tetragonal Ru2Ge3(001), top layer 2 Ge, then Ru and, on the other side, top layer Ru, then 2 Ge by r2SCAN -> γ_avg 2.08 J/m², mean surface stress (fxx + fyy)/2 (tension positive) -0.4 N/m
orthorhombic Cr7C3 by PBE0 -> calculated band gap 0.00 eV; vs experiment: Cr7C3 (hexagonal, P63mc): band gap 0 eV (metallic, no gap)
monoclinic As2Se2S in C2/m, p-type transport by HSE06 with spin–orbit coupling -> maximum PF/τ at 300 K with a Seebeck coefficient of at least 100 μV/K in magnitude 11 ×10¹⁰ W/(m K² s)
rhombohedral GaTi6N in R-3 by r2SCAN -> modulus of rigidity (G) 69.2 GPa, Young modulus 178 GPa, Poisson ratio 0.28, volumetric mass density 5.07 g/cc, bulk modulus B 137 GPa, universal elastic anisotropy index 0.38
La4Rh7Bi6 in Im-3m by r2SCAN -> volume-normalized absorption cross section of a small nanosphere in water (400–700 nm) 16 μm²/μm³, volume-normalized absorption cross section of a small nanosphere in water (700–1350 nm) 6.1 μm²/μm³
tetragonal Ag3LiK2Sb2S8 in P-4 by r2SCAN -> K0 33 GPa
BeTl gate on HfO2 by r2SCAN (remark: a learned potential made the glass; this method failed a lab check: effective work function on HfO₂) -> eWF 3.439 eV
orthorhombic La4GeP2 in Cmcm by LDA -> density of electronic states g(E) within roughly 0.4 eV on either side of the Fermi level 0.679 states/eV per atom